First-principles data

## orthorhombic Ta₂Si₃Te (space group Cmcm, No. 63)
r2SCAN+rVV10 results
unit cell volume (Z = 4): 428.6 Å³